Calculated properties

LuScPd₄Ag₄ (space group Amm2), spin-orbit: if heavy by Ziman's formula (on r2SCAN's electron-phonon coupling, with PBEsol's spin-orbit correction) → r2SCAN phonon-limited temperature coefficient of resistivity α at 300 K with any correction for spin-orbit coupling 0.355 % per K